Simulation summary

SnSiGeO6 in P2 by DFT (LDA) => unit cell volume 152.3 Å³, number of atoms in the cell 9
titanium dioxide in I4/mmm, no. 139 by DFT (LDA) => unit cell volume 275.8 Å³, number of formula units Z 8, volume per atom 11.49 Å³
BaNb7O9 in P4/mmm, no. 123 by DFT (r2SCAN) => unit cell volume 219.7 Å³, number of formula units Z 1
Ti4InAs3 in P63/mmc by DFT (PBEsol) => unit cell volume 285.3 Å³, number of formula units Z 2, volume per atom 17.83 Å³
Sr3AsClBr2 in P4/mmm by DFT (PBEsol) => unit cell volume 230.1 Å³, number of atoms in the cell 7, volume per atom 32.87 Å³
lanthanum silver oxysulfide in I-4m2, no. 119 by DFT (PBE) => unit cell volume 329.3 Å³, number of formula units Z 4
AgMgPS2O2 in C2, no. 5 by SG4 => unit cell volume (Z = 2) 257.8 Å³
Ga4TeSeS2 in Fmm2, no. 42 by DFT (PBEsol) => unit cell volume 723.9 Å³, number of atoms in the cell 32
ThRu3B2 in P6/mmm, no. 191 by DFT (r2SCAN) => unit cell volume (6 atoms) 81.06 Å³, volume per atom 13.51 Å³
CdCu3O4 in P3m1, no. 156 by AM05 => unit cell volume 98.31 Å³, number of atoms in the cell 8
CsK2Bi in Fm-3m by WC => unit cell volume (Z = 4) 660.9 Å³, volume per atom 41.31 Å³
zinc silicate-II by rigid-ion Morse (force field) => unit cell volume (Z = 4) 317.2 Å³
TiRu3C2N2 in I4/mmm, no. 139 by DFT (r2SCAN) => unit cell volume (Z = 2) 157.2 Å³
ordered Cd0.5Zn0.5Te in I-42d, no. 122 by bond-order (force field) => unit cell volume 488.4 Å³, number of atoms in the cell 16
GeSc2Te4 in R3m, no. 160 by DFT (LDA) => unit cell volume (hexagonal axes, Z = 3) 571.8 Å³, volume per atom 27.23 Å³
As3SI7 in Cm, no. 8 by r²SCAN+rVV10 => unit cell volume 769.1 Å³, number of formula units Z 2, volume per atom 34.96 Å³